According to PBEsol+DMFT at 600 K, paramagnetic, Ruddlesden-Popper bilayer calcium ruthenate has a mass enhancement by DMFT of 3.51, an electronic heat capacity coefficient γ by DMFT, per formula unit of 116.2 mJ/(mol K²), an instantaneous local moment by DMFT of 1.957 μB, a lasting local moment by DMFT of 1.46 μB and a paramagnet's gap by DMFT of 0.0 eV.